Computed values

LDA run on tungsten molybdenum oxide (WMoO6) [#38] finished: unit cell volume = 218.2 Å³, number of formula units Z = 2
PBEsol run on calcium titanium oxide (Ca2TiO4) [#139] finished: unit cell volume = 171.8 Å³, number of atoms in the cell = 14, volume per atom = 12.27 Å³
r²SCAN run on Br3 Ca2 O2 [#12] finished: volume of the unit cell (Z = 2) = 357.0 Å³
SG4 run on cadmium zinc telluride (CdZnTe2) [#160] finished: volume of the conventional unit cell (hexagonal axes) = 743.1 Å³, number of formula units Z = 6
HSE06 run on Zr-Ti-Ta compound ZrTiTa10 [#12] finished: conventional cell volume = 441.2 Å³, number of formula units Z = 2, volume per atom = 18.38 Å³
vdW-DF2 run on francium cesium copper bromide (Fr2Cs2CuBr3) [#65] finished: unit cell volume = 844.5 Å³, number of atoms in the cell = 16, volume per atom = 52.78 Å³
r2SCAN+U run on sodium chromium chloride (Na2CrCl4) [#72] finished: unit cell volume (28 atoms) = 666.4 Å³
rSCAN run on Ca-Sc-Ta-Pt compound CaScTaPt2 [#119] finished: cell volume = 216.2 Å³, number of formula units Z = 2
SevenNet-l3i5 (machine-learned potential) run on As1 Nb4 P3 [#25] finished: unit cell volume = 133.2 Å³, number of formula units Z = 1
PBE run on Ti-Co compound TiCo [#221] (remark: not the ground state) finished: cell volume V = 26.47 Å³, number of formula units Z = 1
PET-OMat-S (machine-learned potential) run on Nb-Co-Cu compound NbCoCu [#74] finished: cell volume = 159.6 Å³, number of atoms in the cell = 12, volume per atom = 13.30 Å³
optB88-vdW run on Ag2 Li1 Nb1 S1 Se3 [#8] finished: unit-cell volume = 464.5 Å³, number of atoms in the cell = 16, volume per atom = 29.03 Å³